First-principles data

We ran r2SCAN+U on monoclinic thallium iron fluoride Tl7Fe2F11 (C2/m, monoclinic) and found that its net moment per formula unit is 0.00 μB.
We ran r2SCAN+U on PbMnSi2O6 (C2/c) and found that its net moment per formula unit is 0.00 μB.
When orthorhombic K-Al-Sn compound KAlSn5 (Cmc21, orthorhombic) is calculated with PBE, the net moment per formula unit is 0.00 μB.
When Cr2Mo4O9 (P-3) is calculated with r2SCAN+U, the net moment per formula unit is 0.00 μB.
When rhombohedral sodium zirconium sulfide NaZr4S8 (R-3m, rhombohedral) is calculated with r2SCAN, the net moment per formula unit is 0.00 μB.
When Tl2PdF4 (I4/mmm) is calculated with r2SCAN, the net moment per formula unit is 0.00 μB.
We ran PBE+D3 on cubic Fe-Mn-Ga compound Fe2MnGa (Fm-3m, cubic) (remark: in its own antiferromagnetic order) and found that its net moment per formula unit is 0.00 μB.
When orthorhombic lutetium nickel silicide Lu2Ni3Si5 (Ibam, orthorhombic) is calculated with r2SCAN, the net moment per formula unit is 0.00 μB.
When orthorhombic platinum oxide PtO (Pnma, orthorhombic) is calculated with r2SCAN, the net moment per formula unit is 0.00 μB.
When orthorhombic AsCuSeTe (Pnma, orthorhombic) is calculated with r2SCAN+rVV10, the net moment per formula unit is 0.00 μB.
We ran r2SCAN on orthorhombic Co-Pd-Pt compound CoPdPt (Cmcm, orthorhombic) and found that its net moment per formula unit is 2.8 μB.
When triclinic zinc titanium osmium nitride Zn8Ti7OsN16 (P1, triclinic) is calculated with r2SCANh, the net moment per formula unit is 0.00 μB.
When CrF7MgNa2 weberite is calculated with r2SCAN+U (remark: the magnetic order is undecided), the net moment per formula unit is 3.00 μB.
We ran TPSS on B2 CoTi and found that its net moment per formula unit is 0.90 μB.
We ran r2SCAN on monoclinic manganese gallium germanide Mn3Ga4Ge2 (C2, monoclinic) and found that its net moment per formula unit is 0.00 μB.
When monoclinic silver zirconium fluoride Ag2ZrF7 (C2/c, monoclinic) is calculated with r2SCAN+rVV10 (remark: the magnetic order is undecided), the net moment per formula unit is 1.0 μB.